First-principles data

MACE-MPA-0 (machine-learned potential) run on beta-PbO2 in P42/mnm, Se substituting for O, 1 in 16 finished: ΔE_sub = 2.3 eV